Task: estimate the r2SCAN meta-GGA result for intermetallic PtCu in P4/mmm, #123.
Answer: single-crystal elastic constant C11 320 GPa, single-crystal elastic constant C12 164 GPa, single-crystal elastic constant C13 188 GPa, single-crystal elastic constant C33 233 GPa, single-crystal elastic constant C44 92.6 GPa and single-crystal elastic constant C66 52.2 GPa

Task: estimate the r2SCAN meta-GGA result for the lanthanum nickel gallium phosphide La$_{2}$Ni$_{4}$GaP$_{3}$ in P$\bar{4}$m2, #115.
Answer: single-crystal elastic constant C11 223 GPa, single-crystal elastic constant C12 75.0 GPa, single-crystal elastic constant C13 105 GPa, single-crystal elastic constant C33 203 GPa, single-crystal elastic constant C44 95.6 GPa and single-crystal elastic constant C66 57.6 GPa

Task: estimate the r2SCAN meta-GGA result for intermetallic Ca$_{2}$Ag$_{4}$Zn$_{3}$Ga in P$\bar{4}$m2, #115.
Answer: single-crystal elastic constant C11 65.4 GPa, single-crystal elastic constant C12 60.6 GPa, single-crystal elastic constant C13 63.8 GPa, single-crystal elastic constant C33 92.0 GPa, single-crystal elastic constant C44 19.7 GPa and single-crystal elastic constant C66 20.3 GPa

Task: estimate the r2SCAN+rVV10 result for PdLa$_{4}$Se$_{2}$S in P2/m, #10.
Answer: single-crystal elastic constant C46 11.8 GPa

Q: What does r2SCAN meta-GGA give for intermetallic Co$_{2}$PdSn$_{4}$ in R$\bar{3}$m, #166?
A: The single-crystal elastic constant C11 is 152 GPa, the single-crystal elastic constant C13 is 77.8 GPa, the single-crystal elastic constant C33 is 183 GPa, the single-crystal elastic constant C44 is 72.8 GPa and the single-crystal elastic constant C14 is -5.0 GPa.

Task: estimate the r2SCAN meta-GGA result for the strontium palladium silicide SrPd$_{4}$Si$_{2}$ in P4$_{2}$/mnm, #136.
Answer: single-crystal elastic constant C11 169 GPa, single-crystal elastic constant C12 103 GPa, single-crystal elastic constant C13 114 GPa, single-crystal elastic constant C33 193 GPa, single-crystal elastic constant C44 65.8 GPa and single-crystal elastic constant C66 63.4 GPa

Q: What does r2SCAN+rVV10 give for C$_{12}$H$_{14}$CoN$_{4}$O$_{6}$ in P$\bar{1}$, #2?
A: The single-crystal elastic constant C45 is -8.8 GPa, the single-crystal elastic constant C46 is -6.0 GPa and the single-crystal elastic constant C56 is 9.0 GPa.

Task: estimate the r2SCAN meta-GGA result for intermetallic Mn$_{2}$NbAl in Fm$\bar{3}$m, #225.
Answer: single-crystal elastic constant C11 153 GPa, single-crystal elastic constant C12 77.3 GPa and single-crystal elastic constant C44 90.1 GPa

Q: What does r2SCAN+rVV10 give for FeN$_{2}$F$_{2}$ in C2/m, #12?
A: The single-crystal elastic constant C46 is 1.8 GPa.

Task: estimate the r2SCAN meta-GGA result for intermetallic YPt$_{6}$Zn in P4/mmm, #123.
Answer: single-crystal elastic constant C11 272 GPa, single-crystal elastic constant C12 171 GPa, single-crystal elastic constant C13 174 GPa, single-crystal elastic constant C33 280 GPa, single-crystal elastic constant C44 94.0 GPa and single-crystal elastic constant C66 81.9 GPa

Q: What does r2SCAN meta-GGA give for intermetallic LaIrCuAl$_{5}$ in Imm2, #44?
A: The single-crystal elastic constant C11 is 175 GPa, the single-crystal elastic constant C12 is 70.7 GPa, the single-crystal elastic constant C13 is 49.1 GPa, the single-crystal elastic constant C22 is 188 GPa, the single-crystal elastic constant C23 is 77.9 GPa and the single-crystal elastic constant C33 is 164 GPa.

Q: What does r2SCAN+rVV10 give for Rb$_{2}$Sb$_{2}$Se$_{3}$S in P1, #1?
A: The single-crystal elastic constant C44 is 6.9 GPa, the single-crystal elastic constant C55 is 6.9 GPa, the single-crystal elastic constant C66 is 2.7 GPa, the single-crystal elastic constant C14 is -0.8 GPa, the single-crystal elastic constant C15 is 1.0 GPa and the single-crystal elastic constant C16 is 1.8 GPa.